Calculated properties

r²SCAN+rVV10 gives non-crystalline BCN (atomic ratio B:C:N = 26:48:26, 3.254 g/cm3) (remark: a learned potential made the glass; the glass is under strong stress) a Cahill-Pohl minimum thermal conductivity at 300 K of 1.9 W/(m K), a Cahill–Pohl κ$_{min}$ in the high-temperature limit of 5.4 W/(m K), a longitudinal sound velocity v$_{l}$ of 15.0 km s⁻¹ and a shear-wave velocity V$_{S}$ of 9.09 km s⁻¹.
HSE06+SOC gives p-type transport in Ag$_{3}$Ga$_{3}$SiSe$_{8}$ (P$\bar{4}$) a Seebeck coefficient S at T = 600 K and doping concentration 1e+18 cm⁻³ of 680 μV/K, a Seebeck coefficient S at T = 600 K and doping concentration 1e+19 cm⁻³ of 482 μV/K, a Seebeck coefficient S at T = 600 K and doping concentration 1e+20 cm⁻³ of 286 μV/K and a Seebeck coefficient S at T = 600 K and doping concentration 1e+21 cm⁻³ of 102 μV/K.
r2SCAN meta-GGA gives Mg4MoRh5 (P4/mmm) a V/N of 14.6 Å³/atom.
DFT (HSE06) gives Cu2ZnMnIn2O6 (Pm) a HSE06 starting-point band gap for G0W0 of 1.46 eV.
Stillinger-Weber (force field) gives ordered CdS$_{0.2}$Te$_{0.8}$ (R3m) (-0.8% uniaxial strain parallel to [1$\bar{1}$00]) a strain energy E$_{s}$ of 0.386 meV atom⁻¹ and a uniaxial stress (+ tensile, − compressive) of -0.474 GPa.
optPBE-vdW predicts that WSeTe (C2/m) (-2% biaxial strain in the (100) plane) has a computed VBM–CBM gap of 0.00 eV.
r²SCAN+rVV10 predicts that the aluminum telluride AlTe (C2/m) (T = 600 K) has a median MFP of heat-carrying phonons of 25 nm, a median speed of heat-carrying phonons of 1.6 km s⁻¹ and a median phonon lifetime (heat-carrying modes) of 14 ps.
HSE06 hybrid DFT predicts that K2PbSi3O9 (P63/m) has a computed VBM–CBM gap of 4.29 eV.
DFT (PBEsol) gives Sb on the Ti site (SbTi) in delta-TiN (substitution level 1/27) (remark: doubtful: two programs disagree under PBEsol) a substitution energy of 7.87 eV.
r2SCAN meta-GGA gives PrAgAl$_{3}$ intermetallic (I4mm) (remark: doubtful: the cell isn't fully relaxed) a V/N of 20.5 Å³/atom.
r2SCAN meta-GGA predicts that RbPa(BO$_{3}$)$_{2}$ (C2/c) has a formation energy from the elements of -2.98 eV atom⁻¹.
r2SCAN meta-GGA predicts that Mn$_{3}$Ir$_{5}$ intermetallic (Cmmm) has a formation energy from the elements of -0.33 eV atom⁻¹.